DFT results

intermetallic MgZn2Al3 [No. 71] | r²SCAN | average Mg Bader charge: 1.59 e | average Zn Bader charge: -1.56 e | average Al Bader charge: 0.51 e
CsRb(BF4)2 [No. 166] | r²SCAN | average Cs Bader charge: 0.96 e | average Rb Bader charge: 0.94 e | average B Bader charge: 2.52 e | average F Bader charge: -0.87 e